First-principles data

Calculations on cubic Sc₂RhZn (Fm3̄m, cubic) with r2SCAN meta-GGA yield a conventional cell volume of 279.2 Å³ and a number of atoms in the cell of 16. With r2SCAN meta-GGA, we obtain for orthorhombic LaPTe (Pnma, orthorhombic) a conventional cell volume of 332.5 Å³ and a number of formula units Z of 4.